{"formula": "hexagonal CoSc₆Te₂", "sg": "#189", "xc": "r²SCAN+rVV10", "unit-cell volume (Z = 1) [Å³]": 192.6, "volume per atom [Å³]": 21.40}
{"formula": "tetragonal CuW₄", "sg": "#139", "xc": "DFT (r2SCAN)", "unit-cell volume (Z = 2) [Å³]": 151.3}